Simulation summary

orthorhombic YbCu2 [Imma, no. 74] by r²SCAN → cell volume V (12 atoms) 208.2 Å³, volume per atom 17.35 Å³